Calculated properties

| compound | symmetry | functional | remark | result |
|---|---|---|---|---|
| Sc₃Sb₂Te | P-3m1 | r²SCAN+SOC | - | conventional cell volume 153.1 Å³; number of formula units Z 1 |
| MnNi₄Sb | C2/m | DFT-r2SCAN | - | unit cell volume 149.6 Å³; number of formula units Z 2 |
| Ge₂SiAs₄ | I-4 | DFT-r2SCAN | - | unit cell volume (Z = 2) 320.7 Å³; volume per atom 22.91 Å³ |
| MgRh₂IrB | P4/mmm | DFT-r2SCAN | - | unit cell volume (5 atoms) 67.70 Å³ |
| Ga4SbP3 | P-43m | DFT (LDA) | - | cell volume V 172.0 Å³; number of atoms in the cell 8; volume per atom 21.50 Å³ |
| ThZr₄ | I4/m | DFT-r2SCAN | - | unit-cell volume (Z = 2) 248.5 Å³ |
| Cu₃AuF₈ | C2/m | r²SCAN+rVV10 | not the ground state | unit-cell volume (24 atoms) 293.9 Å³; volume per atom 12.25 Å³ |
| RhSn | C2/m | BEEF-vdW | - | volume of the conventional unit cell (Z = 4) 144.5 Å³; volume per atom 18.06 Å³ |
| NaRuBiSbO6 | R3 | CHGNet 0.3.0 (machine-learned potential) | - | unit cell volume (hexagonal axes) 410.8 Å³; number of atoms in the cell 30 |
| IrPd₃ | Pm-3m | DFT-HSE06 | - | unit-cell volume 58.32 Å³; number of atoms in the cell 4 |
| HfTiCSb | P-3m1 | DFT-r2SCAN | - | unit-cell volume (Z = 2) 129.1 Å³; volume per atom 16.14 Å³ |
| CsKYTaO₅ | P4/n | DFT-r2SCAN | - | unit cell volume 307.8 Å³; number of atoms in the cell 18 |
| In3Al3P2As4 | P3m1 | B1WC | - | cell volume (12 atoms) 290.1 Å³ |
| Zn₂Al | Cmcm | DFT-PBEsol | - | unit cell volume 185.2 Å³; number of formula units Z 4; volume per atom 15.44 Å³ |
| CsCl-type rhodium aluminide | - | DFT-r2SCAN | - | conventional cell volume (Z = 1) 26.41 Å³ |
| TiFeCoGe | F-43m | DFT-r2SCAN | - | unit cell volume (Z = 4) 195.7 Å³ |
| Sc₄Bi₂AsP | P2/m | DFT-r2SCAN | - | unit cell volume 184.7 Å³; number of formula units Z 1 |
| BeCd3Te4 | Amm2 | DFT (LDA) | - | cell volume V (Z = 2) 473.6 Å³; volume per atom 29.60 Å³ |
| GdFe₂Si₂ | I4/mmm | DFT-HSE06 | doubtful | unit-cell volume 151.8 Å³; number of formula units Z 2 |
| Sm₆Mo₅Te₂₈ | Cm | DFT-r2SCAN | - | unit cell volume 2374 Å³; number of formula units Z 2 |
| TbMn₂FeAl₉ | C2/m | DFT-PBE | - | volume of the unit cell 393.1 Å³; number of formula units Z 2 |
| Ta₂BS₂ | P-3m1 | DFT-r2SCAN | - | cell volume V (5 atoms) 85.65 Å³; volume per atom 17.13 Å³ |
| D022 niobium trialuminide | I4/mmm | DFT (LDA) | - | unit cell volume 122.2 Å³; number of formula units Z 2 |
| CdHgS2 | R3m | DFT-PBE | - | volume of the unit cell (hexagonal axes) 317.9 Å³; number of atoms in the cell 12; volume per atom 26.49 Å³ |